We ran r2SCAN on CaMgS<sub>8</sub>Tm<sub>5</sub> (space group P4<sub>2</sub>/mmc) and found that its contrast of the reflectance between polarisations at 555 nm is 0 points.